Task: estimate the PBE result for hexagonal Li6B2H (P-6m2, No. 187).
Answer: volume of the unit cell 125.5 Å³ and number of atoms in the cell 9

Q: What does r2SCAN give for ScCuOSe (P4/nmm)?
A: The volume of the unit cell (Z = 2) is 118.5 Å³.

Q: What does r2SCAN give for orthorhombic CdGePAs (I2_12_12_1, No. 24)?
A: The volume of the unit cell is 381.4 Å³ and the number of formula units Z is 4.

Q: What does r2SCAN give for hexagonal Sc2SeS (P-6m2, No. 187)?
A: The volume of the unit cell is 77.28 Å³ and the number of formula units Z is 1.

Q: What does r2SCAN give for tetragonal ordered Hf0.5Zr0.5Se2 (I-4m2, No. 119)?
A: The volume of the unit cell is 321.3 Å³ and the number of atoms in the cell is 12.

Task: estimate the r2SCAN result for tetragonal Na2MgPdH6 (P4/mmm, No. 123).
Answer: volume of the unit cell (10 atoms) 102.1 Å³ and volume per atom 10.21 Å³

Task: estimate the r²SCAN+rVV10 result for chalcopyrite BeSnAs2 (I-42d).
Answer: volume of the unit cell (Z = 4) 352.0 Å³ and volume per atom 22.00 Å³

Q: What does PET-OMAD-S (machine-learned potential) give for cubic Hf3TiCN3 (Pm-3m, No. 221)?
A: The volume of the unit cell is 89.25 Å³, the number of atoms in the cell is 8 and the volume per atom is 11.16 Å³.

Task: estimate the HSE06 result for cubic lithium phosphate (P-43m, No. 215).
Answer: volume of the unit cell 122.7 Å³, number of formula units Z 1 and volume per atom 15.34 Å³

Q: What does r2SCAN give for CaPdRuSiGe (C2221)?
A: The volume of the unit cell (Z = 4) is 349.9 Å³.

Q: What does GAM give for rhombohedral MnFe2Zn4 (R-3m, No. 166)?
A: The volume of the unit cell (hexagonal axes, Z = 3) is 300.2 Å³ and the volume per atom is 14.30 Å³.

Task: estimate the r2SCAN result for trigonal Fe2Co (P-3m1, No. 164).
Answer: volume of the unit cell 103.2 Å³ and number of formula units Z 3

Task: estimate the PBEsol result for RuCoSi2 (P4/mmm).
Answer: volume of the unit cell 45.68 Å³ and number of atoms in the cell 4

Task: estimate the PET-OMAD-S (machine-learned potential) result for zinc-blende gallium arsenide.
Answer: volume of the unit cell (8 atoms) 181.7 Å³

Q: What does r²SCAN+U give for monoclinic CoV2O5F2 (C2/c, No. 15)?
A: The volume of the unit cell is 512.0 Å³ and the number of formula units Z is 4.

Task: estimate the r²SCAN+U result for triclinic Cr3O8 (P-1, No. 2).
Answer: volume of the unit cell (11 atoms) 150.8 Å³

Q: What does r2SCAN give for Mn2CoSn (F-43m)?
A: The volume of the unit cell is 238.8 Å³, the number of atoms in the cell is 16 and the volume per atom is 14.92 Å³.

Task: estimate the MACE-MPA-0 (machine-learned potential) result for 6H-zinc sulfide.
Answer: volume of the unit cell 242.7 Å³ and number of atoms in the cell 12

Q: What does r2SCAN give for monoclinic KGdGe2O6 (C2/c, No. 15)?
A: The volume of the unit cell (Z = 4) is 588.4 Å³ and the volume per atom is 14.71 Å³.

Task: estimate the PBEsol result for cubic ZnN (F-43m, No. 216).
Answer: volume of the unit cell (Z = 4) 92.28 Å³

Q: What does PBEsol give for CsCl-type SiRu?
A: The volume of the unit cell is 24.62 Å³, the number of formula units Z is 1 and the volume per atom is 12.31 Å³.

Q: What does r²SCAN+rVV10 give for orthorhombic Ra2ZnBi2 (Ibam, No. 72)?
A: The volume of the unit cell is 796.8 Å³ and the number of atoms in the cell is 20.

Q: What does PET-OMat-S (machine-learned potential) give for MgZnSe2 (P4/mmm)?
A: The volume of the unit cell is 80.68 Å³, the number of formula units Z is 1 and the volume per atom is 20.17 Å³.

Q: What does rigid-ion Morse (force field) give for orthorhombic Ca2TiSnO6 (Pmm2, No. 25) (remark: doubtful)?
A: The volume of the unit cell (10 atoms) is 121.9 Å³.

Task: estimate the PET-OMat-S (machine-learned potential) result for hexagonal Cs3NbAl2B3 (P-62m, No. 189).
Answer: volume of the unit cell 235.1 Å³ and number of atoms in the cell 9

Q: What does optB88-vdW give for rhombohedral NaAcSeTe (R3m, No. 160)?
A: The volume of the unit cell (hexagonal axes, 12 atoms) is 400.2 Å³.

Task: estimate the PBEsol result for triclinic Ir3RhP8 (P1, No. 1).
Answer: volume of the unit cell 180.5 Å³ and number of atoms in the cell 12

Task: estimate the r2SCAN result for monoclinic Sc2In2Al3As7 (Cm, No. 8).
Answer: volume of the unit cell (Z = 2) 570.2 Å³

Task: estimate the rev-vdW-DF2 result for tetragonal KMg2SbP (P4/nmm, No. 129).
Answer: volume of the unit cell 253.6 Å³, number of atoms in the cell 10 and volume per atom 25.36 Å³

Task: estimate the r2SCAN result for defect chalcopyrite HgAl2S4.
Answer: volume of the unit cell 318.8 Å³, number of formula units Z 2 and volume per atom 22.77 Å³

Q: What does r2SCAN give for orthorhombic LuPuO4 (Fddd, No. 70)?
A: The volume of the unit cell (Z = 8) is 587.0 Å³.

Q: What does r2SCAN give for B2 YIr?
A: The volume of the unit cell (2 atoms) is 39.88 Å³ and the volume per atom is 19.94 Å³.